* Co2RhNi3Mg6 (space group Immm): SevenNet-l3i5 (machine-learned potential) cell volume 342.6 Å³, number of atoms in the cell 24
* Al1 As2 In1 Mg1 Te1 (space group P63mc, No. 186): r2SCAN+rVV10 cell volume (36 atoms) 999.4 Å³, volume per atom 27.76 Å³
* CdZn3Te4 (cadmium zinc telluride) (space group Cm, No. 8): PBEsol cell volume 470.7 Å³, number of formula units Z 2
* intermetallic Nb2Ni8InBi2 (space group I4/mmm, No. 139): r2SCAN volume of the conventional unit cell 423.3 Å³, number of atoms in the cell 26, volume per atom 16.28 Å³
* YAlO3 (space group R-3c): SevenNet-0 (machine-learned potential) cell volume (hexagonal axes, 30 atoms) 312.3 Å³
* Au3TaS4 (gold tantalum sulfide) (space group P-43m, No. 215): LDA volume of the unit cell 197.1 Å³, number of formula units Z 1, volume per atom 24.64 Å³
* Rh10SnPb (space group C2/m): r2SCAN volume of the unit cell (24 atoms) 356.8 Å³
* BiOS (space group P-1): r2SCAN+rVV10 unit cell volume (Z = 16) 936.5 Å³